Calculations on rhombohedral V$_2$WB$_6$ [#166] with PBEsol+DMFT yield an electronic heat capacity coefficient γ of 12.546 mJ/(mol K²). Calculations on rhombohedral CaLa$_2$Rh [#166] with r²SCAN yield an energy above hull of 39 meV/atom, a cohesive energy of 4.27 eV/atom, a states at Fermi level of 0.95 per eV per atom, an unenhanced Sommerfeld coefficient of 8.92 mJ/(mol K²) and a density of 4.74 g/cm³. With PET-OMat, harmonic, on a structure that the potential relaxed and DFT didn't, we obtain for monoclinic MnScThO$_5$ [#12] a ratio of the lowest phonon gap's upper edge to its lower (1 if there is no gap) by a learned potential of 1, a zero-point energy by a learned potential of 61.4 meV per atom and a vibrational entropy at 298 K by a learned potential of 158.4 J/(mol K). With r2SCAN+rVV10, we obtain for orthorhombic Ba$_2$PdBi$_3$ [#25] an energy above hull of 82 meV/atom, a cohesive energy of 3.55 eV/atom, a states at Fermi level of 0.37 per eV per atom, an unenhanced Sommerfeld coefficient of 5.16 mJ/(mol K²), a density of 7.94 g/cm³ and a formation energy with spin-orbit coupling of -0.797 eV/atom.